[r²SCAN + SOC] ZnZrNb2O8 (space group P2), p-type transport: Seebeck coefficient at 600 K and a carrier concentration of 1e+18 cm⁻³ = 794 uV/K, Seebeck coefficient at 600 K and a carrier concentration of 1e+19 cm⁻³ = 596 uV/K, Seebeck coefficient at 600 K and a carrier concentration of 1e+20 cm⁻³ = 398 uV/K, Seebeck coefficient at 600 K and a carrier concentration of 1e+21 cm⁻³ = 204 uV/K